Calculated properties

1. radium gallium oxide RaGa2O4 [P6322, No. 182]: r2SCAN electric field gradient V_zz at Ra -33.1 ×10²¹ V/m², η_Q(Ra) 0.00, electric field gradient V_zz at Ga 2.46 ×10²¹ V/m², η_Q(Ga) 0.00, size of the Ga NMR quadrupolar coupling C_Q 10.2 MHz, max. NQR freq. (Ga) 5.09 MHz
2. C4H9ClO2S [P21/c]: r²SCAN+rVV10 sulfur 3p occupation number per atom 3.1, S 3p-band center vs. VBM (occupied states) -4.03 eV, chlorine 3p occupation number per atom 5.7, Cl 3p-band center vs. VBM (occupied states) -0.34 eV
3. SmCuSn [P63/mmc]: r2SCAN electric field gradient V_zz at Cu 5.00 ×10²¹ V/m², η_Q(Cu) 0.00, size of the Cu NMR quadrupolar coupling C_Q 26.6 MHz, max. NQR freq. (Cu) 13.3 MHz, electric field gradient V_zz at Sn 1.44 ×10²¹ V/m², η_Q(Sn) 0.00
4. Cs2PoBr2Cl4 [I4/mmm, No. 139]: r2SCAN ε_s 6.9
5. tungsten manganese boride WMnB [Pnma, No. 62], (001) slab, Mn-terminated, with B beneath: r2SCAN WF 4.09 eV
6. lanthanum rhodium fluoride LaRhF7 [P21/c, No. 14]: HSE06 calculated E_g 2.39 eV
7. Sn2Sb2Se5 [P-3m1, No. 164]: r²SCAN+rVV10 E_vac − E_CBM (monolayer) 4.81 eV, vertical distance between the top and bottom atoms of a layer 13.85 Å, single-layer strain on separation from the parent crystal -0.2 %, d_interlayer (bulk) 16.60 Å, shortest interlayer contact distance d_min 3.65 Å
8. Hg2Zn4Se4TeS [Cm, No. 8]: Stillinger-Weber (force field) isotropic shear modulus μ (Hill approximation) 26.67 GPa, isotropic Young's modulus in the Voigt–Reuss–Hill (VRH) scheme 70.89 GPa, ν_VRH 0.329, polycrystalline longitudinal elastic wave velocity v_l 4.057 km s⁻¹, S-wave velocity of the polycrystalline material 2.049 km s⁻¹, Debye temperature from elastic constants 234.5 K
9. CuInAlTe4 [P21]: r²SCAN+rVV10 formation energy -0.36 eV atom⁻¹
10. PbAuF5 [C2/c]: r²SCAN+rVV10 cell volume per atom 16.6 Å³/atom
11. GdSO3F [P21/m, No. 11]: r2SCAN net magnetic moment μ 1.17 μB per atom
12. magnesium mercury zinc sulfide MgHgZnS3 [Imm2, No. 44]: r²SCAN+D3(BJ)-ATM cell volume per atom 22.4 Å³/atom